First-principles data

crystal & symmetry & method & remark & result \\
\hline
monoclinic scandium(III) telluride & P21/m, no. 11 & r²SCAN+rVV10 & - & electron DOS effective mass 1.6 m0; Nc at 300 K 5.3e+19 per cm³; energy distance from the lowest conduction band to the next 0.00 eV; hole eff. mass 0.37 m0; hole density-of-states effective mass 0.45 m0; VB effective density of states at 300 K 7.7e+18 per cm³ \\
orthorhombic Pd2ZrY & Amm2, no. 38 & r²SCAN & - & maximum ρλ over the transport axes 16.8 ×10⁻¹⁶ Ω m² \\
rock-salt MgSe & Fm-3m & PBEsol & - & total (electronic + ionic) dielectric constant 17.2 \\
orthorhombic NiSi2P3 & Imm2, no. 44 & PBEsol & - & electron-phonon coupling constant λ 0.216; conduction-electron mean free path at 300 K 12.53 nm \\
tetragonal MgSr2BaO & P4/mmm, no. 123 & r²SCAN+rVV10 & - & 5p orbital population per Ba atom (occupied states) 5.9; EF-referenced center of mass of the occupied Ba 5p partial DOS -14.10 eV; 2p orbital population per O atom (occupied states) 5.4; EF-referenced center of mass of the occupied O 2p partial DOS -3.85 eV \\
orthorhombic ThCrS3 & Pnma, no. 62 & r²SCAN & - & magnetic moment per atom 0.00 Bohr magnetons per atom \\
trigonal K2SnAs2O8 & P-3, no. 147 & r²SCAN & - & formation enthalpy -1.74 eV/atom \\
triclinic Se5S3 & P1, no. 1 & rVV10 & - & Hill-averaged shear modulus GH 7.05 GPa; E_VRH 18.57 GPa; highest zone-center phonon frequency of the computed cell 387.0 1/cm; enthalpy of mixing ΔH_mix with respect to pure C2221 sulfur and C2221 selenium 22.38 meV/atom; Poisson's ratio from the Hill-averaged bulk and shear moduli 0.317 \\
monoclinic barium pentatitanate & P21/c, no. 14 & r²SCAN & - & second-order elastic constant C46 -6.4 GPa \\
monoclinic WV5O15 & Cm, no. 8 & SCAN & the magnetic order is undecided & largest atom-resolved magnetic moment 0.29 μ_B; μ_0M_s 0.04 T; Fermi-level spin polarization magnitude 100 %; energy change from FM to the most stable non-FM ordering 0.0 meV per magnetic atom \\
cubic MoWV2 & Fm-3m, no. 225 & r²SCAN & - & volume-normalized absorption cross section of a small nanosphere in water (400–700 nm) 10 μm²/μm³; volume-normalized absorption cross section of a small nanosphere in water (700–1350 nm) 4.4 μm²/μm³ \\
triclinic Ta2NiTe2O10 & P-1, no. 2 & r²SCAN+U and HSE06 & - & total (electronic + ionic) dielectric constant 21.9 \\
C6H10Cl4N2Pt & P21/c & r²SCAN+rVV10 & - & electron DOS effective mass 23 m0; Nc at 300 K 2.8e+21 per cm³; energy distance from the lowest conduction band to the next 0.00 eV; hole eff. mass 4.1 m0; hole density-of-states effective mass 5.2 m0; VB effective density of states at 300 K 3e+20 per cm³ \\
orthorhombic FeMnGe & Pmmn, no. 59 & MACE-MPA-0 (machine-learned potential) & - & average volume per atom 13.4 Å^3/atom \\
orthorhombic samarium(III) bromide & Cmcm, no. 63 & r²SCAN+rVV10 shifted to the HSE06 gap & - & index of refraction along a at a wavelength of 589 nm 2.18; index of refraction for b-polarized light (589 nm) 2.06; refractive index nc at 589 nm 2.14 \\
hexagonal Ba2Ge5Si3O18 & P-6, no. 174 & HSE06 & - & computed smallest direct gap 5.48 eV \\